Q: What does r2SCAN meta-GGA give for BiKN₂ (space group Fd-3m)?
A: The reflectivity at 589 nm is 15.79 %, the real refractive index (589 nm) is 1.373, the extinction coefficient at 589 nm is 0.944, the real refractive index (193 nm) is 1.439 and the extinction coefficient at 193 nm is 1.209.

Task: estimate the r2SCAN+rVV10 result for SnCr₇ (space group Pm-3).
Answer: reflectivity at 589 nm 64.80 %, real refractive index (589 nm) 3.346, extinction coefficient at 589 nm 4.374, real refractive index (193 nm) 1.079 and extinction coefficient at 193 nm 2.416

Task: estimate the rev-vdW-DF2 result for MnRh3O8 (space group R-3m).
Answer: reflectivity at 589 nm 22.33 %, real refractive index (589 nm) 2.526, extinction coefficient at 589 nm 0.759, real refractive index (193 nm) 1.789 and extinction coefficient at 193 nm 1.911

Q: What does OFR2 give for TaNbGe (space group P4/nmm)?
A: The reflectivity at 589 nm is 51.01 %, the real refractive index (589 nm) is 4.036, the extinction coefficient at 589 nm is 2.755, the real refractive index (193 nm) is 2.270 and the extinction coefficient at 193 nm is 2.125.

Task: estimate the r2SCAN meta-GGA result for Ag₄Ge (space group P4/nbm).
Answer: reflectivity at 589 nm 66.99 % and extinction coefficient at 193 nm 1.491

Q: What does r2SCAN meta-GGA give for Ag₂CaSe₄ (space group I4₁/a) (at 1 GPa)?
A: The reflectivity at 589 nm is 51.04 %, the real refractive index (589 nm) is 2.032, the extinction coefficient at 589 nm is 2.722, the real refractive index (193 nm) is 1.978 and the extinction coefficient at 193 nm is 1.700.

Q: What does vdW-DF-cx give for TiNi austenite (at 4 GPa)?
A: The reflectivity at 589 nm is 34.89 %, the real refractive index (589 nm) is 3.162, the extinction coefficient at 589 nm is 1.451, the real refractive index (193 nm) is 0.835 and the extinction coefficient at 193 nm is 1.910.

Task: estimate the DFT (PBEsol) result for BiNiPbF (space group P4/nmm) (+1.5% uniaxial strain along [001], other dimensions held).
Answer: reflectivity at 589 nm 48.78 %, real refractive index (589 nm) 2.787, extinction coefficient at 589 nm 2.724, real refractive index (193 nm) 0.963 and extinction coefficient at 193 nm 1.825

Q: What does r2SCAN meta-GGA give for Nb₇Si (space group I4/mmm)?
A: The reflectivity at 589 nm is 63.07 %, the real refractive index (589 nm) is 2.637, the extinction coefficient at 589 nm is 3.916, the real refractive index (193 nm) is 1.159 and the extinction coefficient at 193 nm is 2.942.

Task: estimate the DFT (PBEsol) result for YFeGa (space group P4/nmm) (-2% biaxial strain in the (110) plane).
Answer: reflectivity at 589 nm 51.95 %, real refractive index (589 nm) 2.574, extinction coefficient at 589 nm 2.942, real refractive index (193 nm) 1.479 and extinction coefficient at 193 nm 1.885

Task: estimate the DFT (PBEsol) result for Ga₂Hf₆Ge (space group P4/mmm).
Answer: reflectivity at 589 nm 55.53 %, real refractive index (589 nm) 3.468, real refractive index (193 nm) 1.426 and extinction coefficient at 193 nm 2.177

Task: estimate the r2SCAN meta-GGA result for Ca3IrO6 (space group Fm-3m) (remark: doubtful: a missing or small moment may come from starting with too little spin, or none).
Answer: reflectivity at 589 nm 26.32 %, real refractive index (589 nm) 2.251 and extinction coefficient at 589 nm 1.285